| crystal | space group | theory | result |
|---|---|---|---|
| Ag$_{8}$Cu | I4/mmm | r2SCAN | interband ε2 (3 eV) 1.7; interband ε2 (5 eV) 3.9 |
| S$_{7}$Sc$_{3}$Y$_{2}$ | C2/m | r2SCAN | interband ε2 (3 eV) 1.0; interband ε2 (5 eV) 7.5 |
| Ag$_{3}$AuZn$_{2}$ | C2/m | r2SCAN | interband ε2 (0.5 eV) 97; interband ε2 (0.75 eV) 54; interband ε2 (1 eV) 28; interband ε2 (1.25 eV) 17; interband ε2 (1.5 eV) 11; interband ε2 (2 eV) 6.6 |
| AgGaHg$_{2}$Se$_{4}$ | I$\bar{4}$2m | r2SCAN+rVV10 | interband ε2 (0.5 eV) 2.6; interband ε2 (0.75 eV) 2.6; interband ε2 (1 eV) 2.7; interband ε2 (1.25 eV) 2.7; interband ε2 (1.5 eV) 2.9; interband ε2 (2 eV) 4.8 |